PBEsol gives half-Heusler MgCuSb a volume of the conventional unit cell (12 atoms) of 234.5 Å³.

LDA gives Hg3S2Te (Imm2) a volume of the conventional unit cell of 330.3 Å³ and a number of formula units Z of 2.

PBEsol predicts that Co2Ni2GePb (P4mm) has a volume of the conventional unit cell (6 atoms) of 80.75 Å³.

r2SCAN+U+rVV10 gives CsTi2BrCl4 (Cmmm) a volume of the conventional unit cell (16 atoms) of 445.0 Å³ and a volume per atom of 27.81 Å³.

r²SCAN predicts that Sr2RhPt3 (R-3m) has a volume of the conventional unit cell (hexagonal axes, 18 atoms) of 352.8 Å³ and a volume per atom of 19.60 Å³.

r²SCAN predicts that Zr6In2S (Fm-3m) has a volume of the conventional unit cell (36 atoms) of 805.7 Å³ and a volume per atom of 22.38 Å³.

r2SCAN+SOC gives Y2Si (Cmcm) a volume of the conventional unit cell of 313.5 Å³, a number of atoms in the cell of 12 and a volume per atom of 26.13 Å³.

r²SCAN gives CaSi7As2 (Amm2) a volume of the conventional unit cell of 430.6 Å³ and a number of atoms in the cell of 20.